Compound	Symmetry	Case	Method	Result
Pd-Ag-Zn compound Pd2AgZn2	No. 127	-	DFT-r2SCAN	computed band gap E_g 0.00 eV
barium aluminum titanium oxide (BaAl2Ti2O8)	No. 147	Ge atom occupying an Al lattice site, 1 in 4	DFT-r2SCAN	unit cell dimension a 5.565 angstrom; lattice constant c 8.024 angstrom; ⟨d⟩ from the doped site to its 4 NNs 1.762 angstrom; volumetric strain based on volume per atom 1.175 %